ordered In0.75Al0.25P0.25Sb0.75 (#160); PET-OMat-S (machine-learned potential); unit cell volume (hexagonal axes, 24 atoms): 614.0 Å³
Mn2InCr3Se8 (#166); PBEsol; unit cell volume (hexagonal axes): 893.3 Å³; number of atoms in the cell: 42; volume per atom: 21.27 Å³
Ruddlesden-Popper Ba2ZrO4; optB88-vdW; unit-cell volume: 243.8 Å³; number of atoms in the cell: 14
TaSbO5 (I4mm); PBE; cell volume V: 267.2 Å³; number of atoms in the cell: 14
ZrNb3C4 (Pmmm); PBEsol; unit cell volume: 91.10 Å³; number of atoms in the cell: 8
gallium(III) antimonide (GaSb) (#205); PET-OMAD-S (machine-learned potential); cell volume V (16 atoms): 416.3 Å³
Bi3PS3 (#11); PBEsol; volume of the unit cell (Z = 2): 360.6 Å³
Li2MnCoAs2 (#115); PET-OMat-S (machine-learned potential); cell volume V (6 atoms): 88.65 Å³; volume per atom: 14.78 Å³
V3Mo (#225); LAK; volume of the conventional unit cell (16 atoms): 230.6 Å³; volume per atom: 14.41 Å³
Hf6CoNi3Si6 (Cm); r²SCAN+rVV10; cell volume: 477.6 Å³; number of atoms in the cell: 32
Sc2Ti2O7 (#12); PBEsol; unit-cell volume (Z = 2): 285.7 Å³
VIrSi (#216); PET-OMat-S (machine-learned potential); unit cell volume: 190.1 Å³; number of atoms in the cell: 12
MgTiSn(PO4)3 (#161); r²SCAN+U; unit cell volume (hexagonal axes, 108 atoms): 1354 Å³; volume per atom: 12.54 Å³
Li2CdGeSe2Te2 (#40); r²SCAN; volume of the unit cell (32 atoms): 911.5 Å³
Li5Fe3Si2O10 (P1); r²SCAN+U; volume of the unit cell: 171.8 Å³; number of atoms in the cell: 20; volume per atom: 8.590 Å³
Rb8Au2O3 (C2/m); r²SCAN+rVV10; unit cell volume (26 atoms): 910.0 Å³